DFT results

Within OFR2, YNiSi [P-6m2] is found to have a unit cell volume (Z = 1) of 53.00 Å³ and a volume per atom of 17.67 Å³.